DFT (PBEsol) run on orthorhombic Sc₂SnN (Immm) finished: unit-cell volume = 152.4 Å³, number of formula units Z = 2
r2SCAN meta-GGA run on monoclinic SrCu₂Sn₂Bi₄ (P2₁/m) finished: unit cell volume (72 atoms) = 2015 Å³